{"compound": "Ti3Rh2Au3", "space_group": "P-62m", "method": "r²SCAN", "convex hull distance ΔE_hull [meV/atom]": 30, "E_coh per atom [eV atom⁻¹]": 5.01, "N(EF) [per eV per atom]": 0.73, "Sommerfeld parameter γ from the bare DOS at EF [mJ/(mol K²)]": 13.84, "mass density [g/cm3]": 12.13, "E_form (SOC) [eV atom⁻¹]": -0.633}
{"compound": "AlCuNiZr", "space_group": "P-3m1, No. 164", "method": "r²SCAN", "convex hull distance ΔE_hull [meV/atom]": 6, "E_coh per atom [eV atom⁻¹]": 4.98, "N(EF) [per eV per atom]": 0.53, "Sommerfeld parameter γ from the bare DOS at EF [mJ/(mol K²)]": 4.96, "mass density [g/cm3]": 6.71}
{"compound": "CuInSr2", "space_group": "Amm2, No. 38", "method": "r²SCAN", "convex hull distance ΔE_hull [meV/atom]": 91, "E_coh per atom [eV atom⁻¹]": 2.71, "N(EF) [per eV per atom]": 0.78, "Sommerfeld parameter γ from the bare DOS at EF [mJ/(mol K²)]": 7.32, "mass density [g/cm3]": 4.48}
{"compound": "As4Ni2Pd2Ti2Zr", "space_group": "Pm, No. 6", "method": "r²SCAN", "convex hull distance ΔE_hull [meV/atom]": 40, "E_coh per atom [eV atom⁻¹]": 4.78, "N(EF) [per eV per atom]": 0.14, "Sommerfeld parameter γ from the bare DOS at EF [mJ/(mol K²)]": 3.7, "mass density [g/cm3]": 7.61}
{"compound": "Cl8CuMn2Sn", "space_group": "P2/m, No. 10", "method": "r2SCAN+U", "convex hull distance ΔE_hull [meV/atom]": 78, "N(EF) [per eV per atom]": 0.27, "Sommerfeld parameter γ from the bare DOS at EF [mJ/(mol K²)]": 7.6, "mass density [g/cm3]": 3.32, "E_form (SOC) [eV atom⁻¹]": -1.216}
{"compound": "ZrZnAl2", "space_group": "P4/mmm", "method": "r²SCAN", "convex hull distance ΔE_hull [meV/atom]": 0.0, "E_coh per atom [eV atom⁻¹]": 4.10, "N(EF) [per eV per atom]": 0.23, "Sommerfeld parameter γ from the bare DOS at EF [mJ/(mol K²)]": 2.20, "mass density [g/cm3]": 5.23}
{"compound": "Ga4InMg", "space_group": "F-43m, No. 216", "method": "r²SCAN", "convex hull distance ΔE_hull [meV/atom]": 144, "E_coh per atom [eV atom⁻¹]": 2.51, "N(EF) [per eV per atom]": 0.44, "Sommerfeld parameter γ from the bare DOS at EF [mJ/(mol K²)]": 6.18, "mass density [g/cm3]": 5.87}
{"compound": "Mg3PdRh2", "space_group": "P4/mmm, No. 123", "method": "r²SCAN", "convex hull distance ΔE_hull [meV/atom]": 1, "E_coh per atom [eV atom⁻¹]": 3.93, "N(EF) [per eV per atom]": 0.35, "Sommerfeld parameter γ from the bare DOS at EF [mJ/(mol K²)]": 4.98, "mass density [g/cm3]": 7.10}
{"compound": "ErNi2Si2", "space_group": "I4/mmm", "method": "r²SCAN", "convex hull distance ΔE_hull [meV/atom]": 0.0, "N(EF) [per eV per atom]": 0.60, "Sommerfeld parameter γ from the bare DOS at EF [mJ/(mol K²)]": 7.05, "mass density [g/cm3]": 7.80}
{"compound": "SrRh", "space_group": "R-3m", "method": "r2SCAN+rVV10", "convex hull distance ΔE_hull [meV/atom]": 48, "E_coh per atom [eV atom⁻¹]": 4.06, "N(EF) [per eV per atom]": 0.86, "Sommerfeld parameter γ from the bare DOS at EF [mJ/(mol K²)]": 4.06, "mass density [g/cm3]": 4.87}
{"compound": "Au4GaMg5", "space_group": "P4/mmm, No. 123", "method": "r²SCAN", "convex hull distance ΔE_hull [meV/atom]": 20, "E_coh per atom [eV atom⁻¹]": 3.02, "N(EF) [per eV per atom]": 0.29, "Sommerfeld parameter γ from the bare DOS at EF [mJ/(mol K²)]": 6.8, "mass density [g/cm3]": 9.18, "E_form (SOC) [eV atom⁻¹]": -0.521}
{"compound": "Pd5RhSn2", "space_group": "Pbam, No. 55", "method": "r²SCAN", "convex hull distance ΔE_hull [meV/atom]": 43, "E_coh per atom [eV atom⁻¹]": 4.48, "N(EF) [per eV per atom]": 0.74, "Sommerfeld parameter γ from the bare DOS at EF [mJ/(mol K²)]": 14.00, "mass density [g/cm3]": 11.41, "E_form (SOC) [eV atom⁻¹]": -0.419}
{"compound": "Ag2Al10La", "space_group": "Fmmm, No. 69", "method": "r²SCAN", "convex hull distance ΔE_hull [meV/atom]": 47, "E_coh per atom [eV atom⁻¹]": 3.65, "N(EF) [per eV per atom]": 0.35, "Sommerfeld parameter γ from the bare DOS at EF [mJ/(mol K²)]": 10.8, "mass density [g/cm3]": 4.45}
{"compound": "Th3Au4", "space_group": "R-3", "method": "r²SCAN", "convex hull distance ΔE_hull [meV/atom]": 0.0, "E_coh per atom [eV atom⁻¹]": 5.22, "N(EF) [per eV per atom]": 0.89, "Sommerfeld parameter γ from the bare DOS at EF [mJ/(mol K²)]": 14.70, "mass density [g/cm3]": 14.25, "E_form (SOC) [eV atom⁻¹]": -0.763}
{"compound": "Cu5Au6Ge", "space_group": "Cmmm", "method": "r²SCAN", "convex hull distance ΔE_hull [meV/atom]": 56, "E_coh per atom [eV atom⁻¹]": 3.65, "N(EF) [per eV per atom]": 0.31, "Sommerfeld parameter γ from the bare DOS at EF [mJ/(mol K²)]": 8.8, "mass density [g/cm3]": 14.51, "E_form (SOC) [eV atom⁻¹]": -0.001}
{"compound": "Y12MgNi6", "space_group": "Im-3", "method": "r²SCAN", "convex hull distance ΔE_hull [meV/atom]": 6, "E_coh per atom [eV atom⁻¹]": 4.41, "N(EF) [per eV per atom]": 1.20, "Sommerfeld parameter γ from the bare DOS at EF [mJ/(mol K²)]": 53.6, "mass density [g/cm3]": 5.12}
{"compound": "Nb2Ta8Zr", "space_group": "C2/m, No. 12", "method": "r²SCAN", "convex hull distance ΔE_hull [meV/atom]": 58, "E_coh per atom [eV atom⁻¹]": 7.42, "N(EF) [per eV per atom]": 1.40, "Sommerfeld parameter γ from the bare DOS at EF [mJ/(mol K²)]": 36.2, "mass density [g/cm3]": 14.11, "E_form (SOC) [eV atom⁻¹]": 0.049}
{"compound": "Rh3PtGa", "space_group": "C2/c", "method": "r²SCAN", "convex hull distance ΔE_hull [meV/atom]": 46, "E_coh per atom [eV atom⁻¹]": 5.25, "N(EF) [per eV per atom]": 1.07, "Sommerfeld parameter γ from the bare DOS at EF [mJ/(mol K²)]": 12.55, "mass density [g/cm3]": 13.53, "E_form (SOC) [eV atom⁻¹]": -0.282}
{"compound": "Ir9RuW2", "space_group": "P4/mmm, No. 123", "method": "r²SCAN", "convex hull distance ΔE_hull [meV/atom]": 54, "E_coh per atom [eV atom⁻¹]": 7.40, "N(EF) [per eV per atom]": 0.76, "Sommerfeld parameter γ from the bare DOS at EF [mJ/(mol K²)]": 21.5, "mass density [g/cm3]": 21.2, "E_form (SOC) [eV atom⁻¹]": -0.203}
{"compound": "Al3CaPt2", "space_group": "P6/mmm, No. 191", "method": "r²SCAN", "convex hull distance ΔE_hull [meV/atom]": 23, "E_coh per atom [eV atom⁻¹]": 5.05, "N(EF) [per eV per atom]": 0.41, "Sommerfeld parameter γ from the bare DOS at EF [mJ/(mol K²)]": 5.82, "mass density [g/cm3]": 7.94, "E_form (SOC) [eV atom⁻¹]": -0.994}
{"compound": "Au2CoSn4", "space_group": "C2/m, No. 12", "method": "r²SCAN", "convex hull distance ΔE_hull [meV/atom]": 27, "E_coh per atom [eV atom⁻¹]": 3.57, "N(EF) [per eV per atom]": 0.41, "Sommerfeld parameter γ from the bare DOS at EF [mJ/(mol K²)]": 6.72, "mass density [g/cm3]": 10.13, "E_form (SOC) [eV atom⁻¹]": -0.064}
{"compound": "AgCu7F12", "space_group": "R-3, No. 148", "method": "r2SCAN+U", "convex hull distance ΔE_hull [meV/atom]": 95, "N(EF) [per eV per atom]": 0.53, "Sommerfeld parameter γ from the bare DOS at EF [mJ/(mol K²)]": 25.0, "mass density [g/cm3]": 5.56}
{"compound": "HfMnTi4", "space_group": "C2/m, No. 12", "method": "r²SCAN", "convex hull distance ΔE_hull [meV/atom]": 40, "E_coh per atom [eV atom⁻¹]": 4.73, "N(EF) [per eV per atom]": 0.71, "Sommerfeld parameter γ from the bare DOS at EF [mJ/(mol K²)]": 10.02, "mass density [g/cm3]": 7.08, "E_form (SOC) [eV atom⁻¹]": -0.016}
{"compound": "Ga6ZnZr", "space_group": "Cmmm, No. 65", "method": "r²SCAN", "convex hull distance ΔE_hull [meV/atom]": 137, "E_coh per atom [eV atom⁻¹]": 3.15, "N(EF) [per eV per atom]": 0.32, "Sommerfeld parameter γ from the bare DOS at EF [mJ/(mol K²)]": 6.08, "mass density [g/cm3]": 6.88}
{"compound": "CoIr6Ni5", "space_group": "Immm, No. 71", "method": "r²SCAN", "convex hull distance ΔE_hull [meV/atom]": 72, "E_coh per atom [eV atom⁻¹]": 5.84, "N(EF) [per eV per atom]": 0.81, "Sommerfeld parameter γ from the bare DOS at EF [mJ/(mol K²)]": 22.9, "mass density [g/cm3]": 16.64, "E_form (SOC) [eV atom⁻¹]": 0.039}
{"compound": "Ir2Si4Y3", "space_group": "C2/m, No. 12", "method": "r²SCAN", "convex hull distance ΔE_hull [meV/atom]": 46, "E_coh per atom [eV atom⁻¹]": 6.04, "N(EF) [per eV per atom]": 0.55, "Sommerfeld parameter γ from the bare DOS at EF [mJ/(mol K²)]": 11.70, "mass density [g/cm3]": 7.17, "E_form (SOC) [eV atom⁻¹]": -1.003}
{"compound": "HfPu2S6Tl3", "space_group": "C2/m, No. 12", "method": "r2SCAN+rVV10", "convex hull distance ΔE_hull [meV/atom]": 47, "E_coh per atom [eV atom⁻¹]": 4.74, "N(EF) [per eV per atom]": 0.50, "Sommerfeld parameter γ from the bare DOS at EF [mJ/(mol K²)]": 14.2, "mass density [g/cm3]": 8.01, "E_form (SOC) [eV atom⁻¹]": -1.387}
{"compound": "B4Ru5Sc2", "space_group": "Pbam, No. 55", "method": "r²SCAN", "convex hull distance ΔE_hull [meV/atom]": 0.0, "E_coh per atom [eV atom⁻¹]": 6.53, "N(EF) [per eV per atom]": 0.25, "Sommerfeld parameter γ from the bare DOS at EF [mJ/(mol K²)]": 6.4, "mass density [g/cm3]": 8.36}
{"compound": "AgGa2Y2", "space_group": "P4/mbm, No. 127", "method": "r²SCAN", "convex hull distance ΔE_hull [meV/atom]": 44, "E_coh per atom [eV atom⁻¹]": 3.96, "N(EF) [per eV per atom]": 0.66, "Sommerfeld parameter γ from the bare DOS at EF [mJ/(mol K²)]": 7.80, "mass density [g/cm3]": 6.43}
{"compound": "Cu2La3S6", "space_group": "I4/mmm, No. 139", "method": "r²SCAN", "convex hull distance ΔE_hull [meV/atom]": 86, "E_coh per atom [eV atom⁻¹]": 5.13, "N(EF) [per eV per atom]": 0.09, "Sommerfeld parameter γ from the bare DOS at EF [mJ/(mol K²)]": 2.4, "mass density [g/cm3]": 5.12}
{"compound": "Sc3Pd2Ag", "space_group": "P4/mmm", "method": "r²SCAN", "convex hull distance ΔE_hull [meV/atom]": 0.0, "E_coh per atom [eV atom⁻¹]": 4.55, "N(EF) [per eV per atom]": 0.67, "Sommerfeld parameter γ from the bare DOS at EF [mJ/(mol K²)]": 9.48, "mass density [g/cm3]": 6.80}
{"compound": "As2Pd8Sb", "space_group": "C2/m, No. 12", "method": "r²SCAN", "convex hull distance ΔE_hull [meV/atom]": 27, "E_coh per atom [eV atom⁻¹]": 4.11, "N(EF) [per eV per atom]": 0.36, "Sommerfeld parameter γ from the bare DOS at EF [mJ/(mol K²)]": 9.5, "mass density [g/cm3]": 10.48, "E_form (SOC) [eV atom⁻¹]": -0.370}